First-principles data

1. MnTiVSe2S2 [Cm]: DFT (r2SCAN) 4p orbital population per Se atom (occupied states) 4.8, normalized first moment of the occupied Se 4p projected density of states about the VBM -3.23 eV, 3p orbital population per S atom (occupied states) 4.7, normalized first moment of the occupied S 3p projected density of states about the VBM -3.81 eV
2. Na5Sm4Si4O16F [I-4]: DFT (r2SCAN) electric field gradient V_zz at Si 1.07 ×10²¹ V/m², (V_xx − V_yy)/V_zz at the Si site 0.24, electric field gradient V_zz at F -3.49 ×10²¹ V/m², (V_xx − V_yy)/V_zz at the F site 0.00
3. Sc4NiIrCu2 [R-3m]: DFT (r2SCAN) shear modulus 49.1 GPa, Young's modulus 129 GPa, transverse contraction ratio 0.32, crystal density 7.01 g/cm3, K 118 GPa, Ranganathan–Ostoja-Starzewski anisotropy index 0.08
4. ZnBeSe2 [P3m1], T/K = 600: DFT (r2SCAN) lattice heat conductivity 9.8 W/m·K, κ_lat without phonon-isotope scattering 10 W/m·K, lattice thermal conductivity κ_L for 100 nm grains 5.8 W/m·K, thermal diffusivity α (lattice only) 4.9 mm²/s, constant-volume heat capacity 2.01 MJ/(m³ K), heat-capacity-weighted anharmonic linewidth (% of frequency) 2.0
5. CaLa5Se6 [C2/m]: r²SCAN+rVV10 imaginary dielectric function ε_2 (interband only) at 0.5 eV 36, imaginary dielectric function ε_2 (interband only) at 0.75 eV 8.3, imaginary dielectric function ε_2 (interband only) at 1 eV 3.6, imaginary dielectric function ε_2 (interband only) at 1.25 eV 2.2, imaginary dielectric function ε_2 (interband only) at 1.5 eV 2.0, imaginary dielectric function ε_2 (interband only) at 2 eV 2.5
6. KMo3O6 [P-1]: DFT (r2SCAN) heat of formation -2.1 eV per atom
7. RuCo2Ni2 [R-3m], ε_biax = -0.8% in the (0001) plane: MACE-MPA-0 (machine-learned potential) lowest Γ-point phonon frequency excluding acoustic modes (imaginary reported as negative) 81.40 cm^-1
8. Sr2PdF6 [Cmce]: r²SCAN + SOC spin splitting ΔE_VB 0.00 meV, spin-splitting coefficient α_VB 0.00 eV Å, spin splitting of the conduction band 0.00 meV, conduction band spin splitting parameter α_c 0.00 eV Å
9. YGe2 [Cmcm]: DFT (r2SCAN) imaginary dielectric function ε_2 (interband only) at 3 eV 11, imaginary dielectric function ε_2 (interband only) at 5 eV 11
10. La3As2Bi [P-3m1]: hybrid DFT (HSE06) lowest Γ-point phonon frequency excluding acoustic modes (imaginary reported as negative) 69.27 cm^-1
11. ThPt [Cmcm]: DFT (r2SCAN) electric field gradient V_zz at Th -3.90 ×10²¹ V/m², modulus of the thorium nuclear quadrupole coupling e²Qq/h 293 MHz, highest zero-field quadrupole resonance frequency of the Th nuclei 87.9 MHz
12. Y2NiIr [P2_1/m]: DFT (r2SCAN) average Bader charge of Y 1.61 e, average Bader charge of Ni -1.11 e, average Bader charge of Ir -2.11 e
13. SrRhZn [P4/nmm]: DFT (r2SCAN) elastic stiffness C11 108 GPa, elastic stiffness C12 28.7 GPa, elastic stiffness C13 18.7 GPa, elastic stiffness C33 38.5 GPa, elastic stiffness C44 16.0 GPa, elastic stiffness C66 33.6 GPa
14. ZrTe2 (zirconium ditelluride) [C2/m]: r²SCAN+rVV10 plasma energy 0.76 eV, rms Fermi velocity ⟨v_F²⟩^(1/2) 2.93 ×10⁵ m/s, product of resistivity and mean free path 277 ×10⁻¹⁶ Ω m², lowest free-carrier plasma energy 0.56 eV, maximum plasma energy ħω_p 0.94 eV, ρ_0λ along the best axis 175 ×10⁻¹⁶ Ω m²
15. Sc2MgZrN [P4/mmm]: DFT (r2SCAN) heat of formation -0.9 eV per atom
16. Sr8As5Cl [I-4]: r²SCAN+rVV10 bulk modulus B 38 GPa
17. Cu2Au6Ga [P4_2/mnm]: DFT (r2SCAN) C_abs/V of a small sphere in water (400–700 nm) 26 μm²/μm³, C_abs/V of a small sphere in water (700–1350 nm) 1.6 μm²/μm³
18. tetragonal CuInSe2(110)/tetragonal CdGeAs2(110) stack: r²SCAN+rVV10 (remark: not checked against measurements) hole barrier from CuInSe2 into CdGeAs2 0.06 eV, electron barrier from CdGeAs2 into CuInSe2 -0.04 eV
19. TiNiPt2 [P4/mmm]: DFT (r2SCAN) modulus of the nickel nuclear quadrupole coupling e²Qq/h 10.8 MHz, highest zero-field quadrupole resonance frequency of the Ni nuclei 5.40 MHz
20. Ag6Au2Zn [C2/m]: DFT (r2SCAN) D(E_F) with spin-orbit interaction 0.26 per eV per atom
21. KH3Se2O6 (potassium trihydrogen selenite) [Pbcn]: DFT (PBEsol) heat of formation -1.1 eV per atom [lab value: formation enthalpy = -1329.1 kJ/mol (polycrystal, 298.15 K, solution calorimetry)]
22. RbKCaCl4 [I4mm]: r²SCAN+rVV10 CBM effective mass 0.47 m₀
23. 4H-zinc sulfide [P6_3mc], T/K = 600: DFT (r2SCAN) third- to second-order force ratio F_3/F_2 in percent at classical thermal displacements 29, 100 × τ_4ph⁻¹/τ_total⁻¹ for heat-carrying modes 30, percentage contribution of tunneling to thermal conductivity 2
24. C13H11NO4 [P-1]: r²SCAN+rVV10 shifted to the HSE06 gap refractive index n at 54° from [100] (λ = 589 nm) 1.54, index of refraction at 589 nm along a principal axis tilted 45° from b 1.86, refractive index n at 44° from [100] (λ = 589 nm) 2.61